First-principles data

Compound, Symmetry, Method, Debye temperature [K], measured
hcp Ru, "P6_3/mmc, No. 194", PBE0, 607, Debye temperature 600 K (hexagonal)